Simulation summary

mBEEF gives SnPtS2Te2 in P3m1 a density of states within about 0.2 eV of the Fermi level of 0.239 states/eV per atom.